Calculated properties

RbNa$_5$Be$_8$O$_{11}$ in #2 (T = 300 K) was studied in DFT-r2SCAN, where its median heat-carrier speed in the most thermally conductive direction equals 1.4 km s⁻¹ and its median relaxation time of heat-carrying phonons along the highest-κ direction equals 0.59 ps.